spinel CdCr2S4 (space group Fd-3m) by MACE-MPA-0 (machine-learned potential) → unit cell volume 1100 Å³, number of formula units Z 8, volume per atom 19.65 Å³
MgRhH (space group I4/mmm) by r2SCAN+rVV10 → unit cell volume (24 atoms) 261.1 Å³